Simulation summary

1. Sb2PoSe2 [R3m]: r²SCAN+rVV10 monolayer strain on release from the crystal -0.6 %, basal spacing of the crystal 9.81 Å, closest interlayer contact distance 3.71 Å
2. hafnium silicon telluride (HfSiTe) [P4/nmm, No. 129]: r²SCAN+rVV10 monolayer strain on release from the crystal -0.3 %, basal spacing of the crystal 10.00 Å, closest interlayer contact distance 4.01 Å
3. tantalum(IV) sulfide (TaS2) [P-3m1, No. 164]: r²SCAN+rVV10 monolayer strain on release from the crystal 0.0 %, basal spacing of the crystal 5.95 Å, closest interlayer contact distance 3.50 Å